DFT results

| Crystal | Method | Remark | Phonon entropy at 300 K [k_B per atom] | Zero-point energy per atom [meV atom⁻¹] |
|---|---|---|---|---|
| amorphous Ge38As28Se34 | r2SCAN+rVV10 | a learned potential made the glass | 4.62 | 28.1 |
| melt-quenched amorphous As₀.₅Te₀.₅ | r2SCAN+rVV10 | a learned potential made the glass | 5.48 | 21.8 |
| melt-quenched amorphous Al₀.₄₄Nb₀.₂₉Hf₀.₂₇O₁.₉₂₅ | r2SCAN+rVV10 | a learned potential made the glass | 2.04 | 78.5 |
| melt-quenched amorphous As₂₀Ge₁₄Se₆₆ | r2SCAN+rVV10 | a learned potential made the glass | 4.96 | 27.4 |
| melt-quenched amorphous Si₀.₈₉B₀.₀₆Ca₀.₀₅OxNy (N/(N+O) = 0.68) | r2SCAN+rVV10 | a learned potential made the glass | 1.35 | 110 |
| amorphous B44N41H8C7 at 2.928 g/cm³ | r2SCAN+rVV10 | a learned potential made the glass; the glass is under strong stress | 0.612 | 165 |
| melt-quenched amorphous B₀.₄₉H₀.₃N₀.₂₁ (ρ = 2.651 g/cm³) | r2SCAN+rVV10 | a learned potential made the glass; the glass is under strong stress | 0.538 | 195 |
| amorphous Y81Al19 oxide | r2SCAN+rVV10 | a learned potential made the glass | 2.43 | 64.5 |
| melt-quenched amorphous B₃₅Co₅₆Si₉ | r2SCAN | a learned potential made the glass | 2.49 | 61.5 |
| melt-quenched amorphous Zn₀.₆Al₀.₄O₁.₂ | r2SCAN+rVV10 | a learned potential made the glass | 2.31 | 72.7 |
| amorphous N36B35Si29 at 2.561 g/cm³ | r2SCAN+rVV10 | a learned potential made the glass | 1.31 | 118 |
| melt-quenched amorphous H₀.₃₁B₀.₂₇C₀.₂₃N₀.₁₉ (ρ = 2.721 g/cm³) | r2SCAN+rVV10 | a learned potential made the glass; the glass is under strong stress | 0.490 | 210 |